Calculated properties

formula, symmetry, method, result, experimental value
Al1 Ge1 Na1, P4/nmm, DFT (r2SCAN), energy above the hull (EAH) 0.0 meV atom⁻¹; E_coh 3.11 eV/atom; density of states at the Fermi level 0.10 per eV per atom; unrenormalized Sommerfeld coefficient γ_0 0.72 mJ/(mol K²); ρ_calc 3.22 g/cm³, Sommerfeld coefficient 0.441 mJ/(mol K²) (heat capacity)
Au3 Cu2 Pd3, Immm, DFT (r2SCAN), energy above the hull (EAH) 0.0 meV atom⁻¹; E_coh 3.93 eV/atom; density of states at the Fermi level 0.26 per eV per atom; unrenormalized Sommerfeld coefficient γ_0 4.96 mJ/(mol K²); ρ_calc 14.35 g/cm³; formation energy per atom including spin-orbit coupling -0.145 eV/atom, -
La3Ni2Si3, Cmcm, DFT (r2SCAN), energy above the hull (EAH) 53 meV atom⁻¹; E_coh 5.11 eV/atom; density of states at the Fermi level 0.50 per eV per atom; unrenormalized Sommerfeld coefficient γ_0 9.36 mJ/(mol K²); ρ_calc 6.07 g/cm³, -
Ag2SbTe3, Immm, r2SCAN+rVV10, energy above the hull (EAH) 22 meV atom⁻¹; E_coh 2.85 eV/atom; density of states at the Fermi level 0.51 per eV per atom; unrenormalized Sommerfeld coefficient γ_0 7.14 mJ/(mol K²); ρ_calc 7.55 g/cm³; formation energy per atom including spin-orbit coupling -0.069 eV/atom, -
Ba2CuMgNi2F14, P-1, r2SCAN+U, energy above the hull (EAH) 37 meV atom⁻¹; density of states at the Fermi level 0.19 per eV per atom; unrenormalized Sommerfeld coefficient γ_0 9.2 mJ/(mol K²); ρ_calc 4.91 g/cm³, -
PdPtZn6, Fmmm, DFT (r2SCAN), energy above the hull (EAH) 78 meV atom⁻¹; E_coh 2.66 eV/atom; density of states at the Fermi level 0.28 per eV per atom; unrenormalized Sommerfeld coefficient γ_0 5.28 mJ/(mol K²); ρ_calc 10.21 g/cm³; formation energy per atom including spin-orbit coupling -0.322 eV/atom, -
GaCrGeO6, P42nm, r2SCAN+U, energy above the hull (EAH) 91 meV atom⁻¹; density of states at the Fermi level 0.05 per eV per atom; unrenormalized Sommerfeld coefficient γ_0 1.08 mJ/(mol K²); ρ_calc 5.64 g/cm³, -
Y6PtTe3S2, C2/m, r2SCAN+rVV10, energy above the hull (EAH) 22 meV atom⁻¹; E_coh 5.61 eV/atom; density of states at the Fermi level 0.33 per eV per atom; unrenormalized Sommerfeld coefficient γ_0 9.2 mJ/(mol K²); ρ_calc 6.30 g/cm³; formation energy per atom including spin-orbit coupling -1.789 eV/atom, -
In3 Pd2 Pt1 Sc3, P-62m, DFT (r2SCAN), energy above the hull (EAH) 42 meV atom⁻¹; E_coh 4.54 eV/atom; density of states at the Fermi level 0.84 per eV per atom; unrenormalized Sommerfeld coefficient γ_0 17.82 mJ/(mol K²); ρ_calc 8.40 g/cm³; formation energy per atom including spin-orbit coupling -0.854 eV/atom, -
Ce2 Co5 Fe12, R-3m, DFT (r2SCAN), energy above the hull (EAH) 125 meV atom⁻¹; E_coh 4.62 eV/atom; density of states at the Fermi level 0.98 per eV per atom; unrenormalized Sommerfeld coefficient γ_0 43.7 mJ/(mol K²); ρ_calc 7.97 g/cm³, -
Ag2MgAlS4, I-4, DFT (r2SCAN), energy above the hull (EAH) 91 meV atom⁻¹; E_coh 3.67 eV/atom; density of states at the Fermi level 0.54 per eV per atom; unrenormalized Sommerfeld coefficient γ_0 10.16 mJ/(mol K²); ρ_calc 3.71 g/cm³, -
Ba1 Pd2 Zn3, Cmcm, DFT (r2SCAN), energy above the hull (EAH) 0.0 meV atom⁻¹; E_coh 2.97 eV/atom; density of states at the Fermi level 0.50 per eV per atom; unrenormalized Sommerfeld coefficient γ_0 7.02 mJ/(mol K²); ρ_calc 7.59 g/cm³, -
Co2ZnGe, P4/mmm, DFT (r2SCAN), energy above the hull (EAH) 88 meV atom⁻¹; E_coh 3.69 eV/atom; density of states at the Fermi level 0.33 per eV per atom; unrenormalized Sommerfeld coefficient γ_0 3.12 mJ/(mol K²); ρ_calc 9.13 g/cm³, -
Ca2 Ge1 Rh1 Sn1, C2/m, DFT (r2SCAN), energy above the hull (EAH) 59 meV atom⁻¹; E_coh 4.10 eV/atom; density of states at the Fermi level 0.53 per eV per atom; unrenormalized Sommerfeld coefficient γ_0 6.25 mJ/(mol K²); ρ_calc 5.31 g/cm³; formation energy per atom including spin-orbit coupling -0.753 eV/atom, -
Mg2 Pd5 Pt1, Pbam, DFT (r2SCAN), energy above the hull (EAH) 6 meV atom⁻¹; E_coh 4.19 eV/atom; density of states at the Fermi level 0.88 per eV per atom; unrenormalized Sommerfeld coefficient γ_0 16.56 mJ/(mol K²); ρ_calc 10.6 g/cm³; formation energy per atom including spin-orbit coupling -0.485 eV/atom, -
Co9 Ti4, R-3m, DFT (r2SCAN), energy above the hull (EAH) 80 meV atom⁻¹; E_coh 4.88 eV/atom; density of states at the Fermi level 1.18 per eV per atom; unrenormalized Sommerfeld coefficient γ_0 36.0 mJ/(mol K²); ρ_calc 7.45 g/cm³, -
Ga1 Nb4 Sb2, I4/mcm, DFT (r2SCAN), energy above the hull (EAH) 0.0 meV atom⁻¹; E_coh 5.21 eV/atom; density of states at the Fermi level 0.33 per eV per atom; unrenormalized Sommerfeld coefficient γ_0 5.46 mJ/(mol K²); ρ_calc 8.31 g/cm³; formation energy per atom including spin-orbit coupling -0.403 eV/atom, -
Mn3 Ni1, P63/mmc, DFT (r2SCAN), energy above the hull (EAH) 22 meV atom⁻¹; E_coh 3.71 eV/atom; density of states at the Fermi level 0.43 per eV per atom; unrenormalized Sommerfeld coefficient γ_0 4.08 mJ/(mol K²); ρ_calc 7.16 g/cm³, -
Sr2Ca2Ni3C5, C2/m, DFT (r2SCAN), energy above the hull (EAH) 0.0 meV atom⁻¹; E_coh 5.22 eV/atom; density of states at the Fermi level 0.21 per eV per atom; unrenormalized Sommerfeld coefficient γ_0 5.9 mJ/(mol K²); ρ_calc 4.08 g/cm³, -
Sc2Ni, C2/m, DFT (r2SCAN), energy above the hull (EAH) 18 meV atom⁻¹; E_coh 4.56 eV/atom; density of states at the Fermi level 0.73 per eV per atom; unrenormalized Sommerfeld coefficient γ_0 5.16 mJ/(mol K²); ρ_calc 4.28 g/cm³, "Sc2Ni (fcc, Fd-3m): Sommerfeld coefficient 14.4 mJ/(mol K²)"
Al1 Rh1 Sr2, R3m, r2SCAN+rVV10, energy above the hull (EAH) 143 meV atom⁻¹; E_coh 3.80 eV/atom; density of states at the Fermi level 0.66 per eV per atom; unrenormalized Sommerfeld coefficient γ_0 6.28 mJ/(mol K²); ρ_calc 3.87 g/cm³, -
C22H12Br4FeO2S16, P1, r2SCAN+rVV10, energy above the hull (EAH) 229 meV atom⁻¹; E_coh 4.61 eV/atom; density of states at the Fermi level 0.11 per eV per atom; unrenormalized Sommerfeld coefficient γ_0 15.4 mJ/(mol K²); ρ_calc 2.23 g/cm³, -
Mo5 V2 W2, P-1, DFT (r2SCAN), energy above the hull (EAH) 30 meV atom⁻¹; E_coh 6.01 eV/atom; density of states at the Fermi level 0.47 per eV per atom; unrenormalized Sommerfeld coefficient γ_0 9.99 mJ/(mol K²); ρ_calc 11.55 g/cm³; formation energy per atom including spin-orbit coupling -0.067 eV/atom, -
Sb2 Ti8 Zn1, C2/m, DFT (r2SCAN), energy above the hull (EAH) 85 meV atom⁻¹; E_coh 4.29 eV/atom; density of states at the Fermi level 0.66 per eV per atom; unrenormalized Sommerfeld coefficient γ_0 17.1 mJ/(mol K²); ρ_calc 5.83 g/cm³; formation energy per atom including spin-orbit coupling -0.286 eV/atom, -